[r²SCAN] Ca3Si4 [Immm]: elastic stiffness C11 = 145 GPa, elastic stiffness C12 = 32.0 GPa, elastic stiffness C13 = 35.0 GPa, elastic stiffness C22 = 94.6 GPa, elastic stiffness C23 = 28.3 GPa, elastic stiffness C33 = 131 GPa
[BEEF-vdW] HfZrSe2Te2 [P-3m1, #164], superlattice, 2/2 stacking: atomic volume = 30 A^3/atom
[r²SCAN+rVV10] Sn8Sb4Te3 [C2/m, #12], 121Sb Mössbauer parameters: average isomer shift relative to InSb = -0.96 mm/s
[r²SCAN+rVV10 with HSE06 band edges] Hg3TeS2 [Cc], Te vacancy, in the growth that favours it most (remark: further charges may be stable): defect formation enthalpy with the Fermi energy at midgap = 0.20 eV